First-principles data

We ran r2SCAN+rVV10 on Y₄Bi₂SbSe [P2/m] and found that its Y 4d orbital occupancy per atom is 2.0, its Bi 6s orbital occupancy per atom is 1.6, its Bi 6s-band center vs. E_F (occupied states) is -11.34 eV, its Bi 6p orbital occupancy per atom is 3.9, its Bi 6p-band center vs. E_F (occupied states) is -2.74 eV and its Sb 5s orbital occupancy per atom is 1.5.

We ran r2SCAN+rVV10 on C13H11N3OS [P-1] and found that its C 2p orbital occupancy per atom is 2.7, its centroid of the occupied C 2p PDOS (E_VBM = 0) is -5.26 eV, its H 1s orbital occupancy per atom is 0.7, its centroid of the occupied H 1s PDOS (E_VBM = 0) is -6.29 eV, its O 2p orbital occupancy per atom is 4.1 and its centroid of the occupied O 2p PDOS (E_VBM = 0) is -5.93 eV.

We ran r2SCAN on LaCu₂Ga [P6₃/mmc] and found that its Ga 4s orbital occupancy per atom is 1.2, its Ga 4s-band center vs. E_F (occupied states) is -6.93 eV, its Ga 4p orbital occupancy per atom is 2.7 and its Ga 4p-band center vs. E_F (occupied states) is -2.58 eV.

When Ti3C2S [P63/mmc] is calculated with r2SCAN, the Ti 3d orbital occupancy per atom is 2.8, the Ti 3d-band center vs. E_F (occupied states) is -3.38 eV, the C 2p orbital occupancy per atom is 3.4, the C 2p-band center vs. E_F (occupied states) is -3.60 eV, the S 3p orbital occupancy per atom is 4.7 and the S 3p-band center vs. E_F (occupied states) is -5.17 eV.

When Ca₅Cu₂Ga [I4/mcm] is calculated with r2SCAN, the Cu 3d orbital occupancy per atom is 9.9, the Cu 3d-band center vs. E_F (occupied states) is -3.02 eV, the Ga 4s orbital occupancy per atom is 1.7, the Ga 4s-band center vs. E_F (occupied states) is -5.77 eV, the Ga 4p orbital occupancy per atom is 3.7 and the Ga 4p-band center vs. E_F (occupied states) is -1.13 eV.

When Sr₃NiFe₂O₉ [P3̄m1] is calculated with r2SCAN+U, the Ni 3d orbital occupancy per atom is 8.0, the Ni 3d-band center vs. E_F (occupied states) is -3.61 eV, the Fe 3d orbital occupancy per atom is 5.6, the Fe 3d-band center vs. E_F (occupied states) is -5.75 eV, the O 2p orbital occupancy per atom is 5.1 and the O 2p-band center vs. E_F (occupied states) is -2.35 eV.

When WIr₂Pt₄ [C2/m] is calculated with r2SCAN, the W 5d orbital occupancy per atom is 4.8, the W 5d-band center vs. E_F (occupied states) is -3.83 eV, the Ir 5d orbital occupancy per atom is 7.9, the Ir 5d-band center vs. E_F (occupied states) is -3.55 eV, the Pt 5d orbital occupancy per atom is 8.9 and the Pt 5d-band center vs. E_F (occupied states) is -3.94 eV.

We ran r2SCAN on ScAuZn₄ [P6/mmm] and found that its Sc 3d orbital occupancy per atom is 2.4, its Sc 3d-band center vs. E_F (occupied states) is -1.96 eV, its Au 5d orbital occupancy per atom is 9.7, its Au 5d-band center vs. E_F (occupied states) is -5.14 eV, its Zn 3d orbital occupancy per atom is 10 and its Zn 3d-band center vs. E_F (occupied states) is -7.71 eV.

When CaPd₃Bi₃ [C2/m] is calculated with r2SCAN, the Pd 4d orbital occupancy per atom is 9.4, the Pd 4d-band center vs. E_F (occupied states) is -2.93 eV, the Bi 6s orbital occupancy per atom is 1.8, the Bi 6s-band center vs. E_F (occupied states) is -11.03 eV, the Bi 6p orbital occupancy per atom is 3.4 and the Bi 6p-band center vs. E_F (occupied states) is -3.09 eV.

We ran r2SCAN on MgZr4C3 [R-3m] and found that its Zr 4d orbital occupancy per atom is 2.9, its C 2p orbital occupancy per atom is 3.3 and its C 2p-band center vs. E_F (occupied states) is -3.05 eV.

When K₄Cm₂(CO₃)₃F₄ [C2] is calculated with r2SCAN, the K 3p orbital occupancy per atom is 6.0, the centroid of the occupied K 3p PDOS (E_VBM = 0) is -12.01 eV, the Cm 6d electron count per atom (filled states) is 1.0, the occupied Cm 6d band center relative to the VBM is -3.97 eV, the Cm 5f electron count per atom (filled states) is 7.1 and the occupied Cm 5f band center relative to the VBM is -0.82 eV.

We ran r2SCAN on Y₃MnIn₃Ge₂ [P6̄2m] and found that its Y 4d orbital occupancy per atom is 2.1, its Y 4d-band center vs. E_F (occupied states) is -2.44 eV, its Mn 3d orbital occupancy per atom is 5.6, its Mn 3d-band center vs. E_F (occupied states) is -2.99 eV, its In 5s orbital occupancy per atom is 1.1 and its In 5s-band center vs. E_F (occupied states) is -6.25 eV.

We ran r2SCAN on ZrPt₆Cu₅ [Cmmm] and found that its Zr 4d orbital occupancy per atom is 3.0, its Zr 4d-band center vs. E_F (occupied states) is -3.67 eV, its Pt 5d orbital occupancy per atom is 9.1, its Pt 5d-band center vs. E_F (occupied states) is -3.33 eV, its Cu 3d orbital occupancy per atom is 9.7 and its Cu 3d-band center vs. E_F (occupied states) is -2.47 eV.

We ran r2SCAN on Ni₉Sn₂Ge [P4/mmm] and found that its Ge 4s orbital occupancy per atom is 1.5, its Ge 4s-band center vs. E_F (occupied states) is -9.75 eV, its Ge 4p orbital occupancy per atom is 3.0 and its Ge 4p-band center vs. E_F (occupied states) is -4.89 eV.

When FeTa₄S₈ [P6₃/mmc] is calculated with r2SCAN, the Fe 3d orbital occupancy per atom is 6.4, the Fe 3d-band center vs. E_F (occupied states) is -3.05 eV, the Ta 5d orbital occupancy per atom is 3.9, the S 3p orbital occupancy per atom is 4.5 and the S 3p-band center vs. E_F (occupied states) is -3.89 eV.

We ran r2SCAN on Sr2AuZn7 [P-4m2] and found that its Au 5d orbital occupancy per atom is 9.8, its Au 5d-band center vs. E_F (occupied states) is -4.83 eV, its Zn 3d orbital occupancy per atom is 10 and its Zn 3d-band center vs. E_F (occupied states) is -7.41 eV.

We ran r2SCAN+rVV10 on Ba2In5As5 [Pnma] and found that its Ba 5p orbital occupancy per atom is 6.0, its centroid of the occupied Ba 5p PDOS (E_VBM = 0) is -14.08 eV, its In 5s orbital occupancy per atom is 1.1, its centroid of the occupied In 5s PDOS (E_VBM = 0) is -5.93 eV, its In 5p orbital occupancy per atom is 1.8 and its As 4s orbital occupancy per atom is 1.6.

We ran r2SCAN+rVV10 on C10H11NO4 [P-1] and found that its N 2p orbital occupancy per atom is 1.9 and its centroid of the occupied N 2p PDOS (E_VBM = 0) is -7.20 eV.

When EuHCl [P4/nmm] is calculated with r2SCAN, the Cl 3p orbital occupancy per atom is 5.4 and the centroid of the occupied Cl 3p PDOS (E_VBM = 0) is -5.88 eV.

When Ti₂TeSe₃ [Pm] is calculated with r2SCAN+rVV10, the Se 4p orbital occupancy per atom is 4.5 and the Se 4p-band center vs. E_F (occupied states) is -3.21 eV.

We ran r2SCAN+rVV10 on (C₈H₁₂N₂)(C₂H₂O₄) [P1̄] and found that its C 2p orbital occupancy per atom is 2.7, its centroid of the occupied C 2p PDOS (E_VBM = 0) is -4.90 eV, its H 1s orbital occupancy per atom is 0.6, its centroid of the occupied H 1s PDOS (E_VBM = 0) is -4.96 eV, its O 2p orbital occupancy per atom is 4.6 and its centroid of the occupied O 2p PDOS (E_VBM = 0) is -3.75 eV.

When W₅Mo₆Cr [Immm] is calculated with r2SCAN, the W 5d orbital occupancy per atom is 4.8, the W 5d-band center vs. E_F (occupied states) is -3.10 eV, the Mo 4d orbital occupancy per atom is 5.2, the Mo 4d-band center vs. E_F (occupied states) is -3.03 eV, the Cr 3d orbital occupancy per atom is 5.0 and the Cr 3d-band center vs. E_F (occupied states) is -2.23 eV.

When Sc₃ZnGa₃Ge₂ [P6̄2m] is calculated with r2SCAN, the Ga 4p orbital occupancy per atom is 2.5, the Ga 4p-band center vs. E_F (occupied states) is -4.05 eV, the Ge 4s orbital occupancy per atom is 1.3, the Ge 4s-band center vs. E_F (occupied states) is -9.30 eV, the Ge 4p orbital occupancy per atom is 3.1 and the Ge 4p-band center vs. E_F (occupied states) is -3.48 eV.

When K₂LaAcO₄ [P2/m] is calculated with r2SCAN, the K 3p orbital occupancy per atom is 5.9, the centroid of the occupied K 3p PDOS (E_VBM = 0) is -12.69 eV, the La 5d orbital occupancy per atom is 1.2, the centroid of the occupied La 5d PDOS (E_VBM = 0) is -1.51 eV, the La 4f orbital occupancy per atom is 0.2 and the centroid of the occupied La 4f PDOS (E_VBM = 0) is -0.75 eV.

We ran r2SCAN on wurtzite AlN [P63mc] and found that its Al 3p orbital occupancy per atom is 0.8, its centroid of the occupied Al 3p PDOS (E_VBM = 0) is -3.00 eV, its N 2p orbital occupancy per atom is 4.6 and its centroid of the occupied N 2p PDOS (E_VBM = 0) is -2.31 eV.

We ran r2SCAN on CuInS2 [Pna21] and found that its Cu 3d orbital occupancy per atom is 9.8, its centroid of the occupied Cu 3d PDOS (E_VBM = 0) is -1.71 eV, its In 5s orbital occupancy per atom is 1.0, its centroid of the occupied In 5s PDOS (E_VBM = 0) is -7.21 eV, its In 5p orbital occupancy per atom is 1.5 and its S 3p orbital occupancy per atom is 4.8.

We ran r2SCAN on CuAmW2O8 [P-1] and found that its W 5d orbital occupancy per atom is 3.1, its centroid of the occupied W 5d PDOS (E_VBM = 0) is -6.32 eV, its O 2p orbital occupancy per atom is 4.8 and its centroid of the occupied O 2p PDOS (E_VBM = 0) is -4.79 eV.

We ran r2SCAN on KIrAsO₆ [P312] and found that its As 4p orbital occupancy per atom is 1.1, its centroid of the occupied As 4p PDOS (E_VBM = 0) is -5.80 eV, its O 2p orbital occupancy per atom is 4.8 and its centroid of the occupied O 2p PDOS (E_VBM = 0) is -3.19 eV.

We ran r2SCAN on Ti₂FePt₂CuAl₂ [P4̄m2] and found that its Ti 3d orbital occupancy per atom is 2.9, its Ti 3d-band center vs. E_F (occupied states) is -2.57 eV, its Fe 3d orbital occupancy per atom is 6.9, its Fe 3d-band center vs. E_F (occupied states) is -1.94 eV, its Pt 5d orbital occupancy per atom is 8.9 and its Pt 5d-band center vs. E_F (occupied states) is -4.63 eV.

We ran r2SCAN on Cu₂PtGa [P4/mmm] and found that its Cu 3d orbital occupancy per atom is 9.7, its Cu 3d-band center vs. E_F (occupied states) is -3.29 eV, its Pt 5d orbital occupancy per atom is 9.1, its Pt 5d-band center vs. E_F (occupied states) is -4.00 eV, its Ga 4s orbital occupancy per atom is 1.3 and its Ga 4s-band center vs. E_F (occupied states) is -7.53 eV.

When Ti3Pd2In3 [P-62m] is calculated with r2SCAN, the Ti 3d orbital occupancy per atom is 2.8, the Ti 3d-band center vs. E_F (occupied states) is -1.70 eV, the Pd 4d orbital occupancy per atom is 9.2, the Pd 4d-band center vs. E_F (occupied states) is -3.85 eV, the In 5s orbital occupancy per atom is 1.1 and the In 5s-band center vs. E_F (occupied states) is -6.01 eV.

When Ac₂O₂(O₂) [C2/m] is calculated with r2SCAN, the Ac 6d orbital occupancy per atom is 1.1, the centroid of the occupied Ac 6d PDOS (E_VBM = 0) is -2.08 eV, the Ac 5f orbital occupancy per atom is 0.4, the centroid of the occupied Ac 5f PDOS (E_VBM = 0) is -1.53 eV, the O 2p orbital occupancy per atom is 4.5 and the centroid of the occupied O 2p PDOS (E_VBM = 0) is -2.00 eV.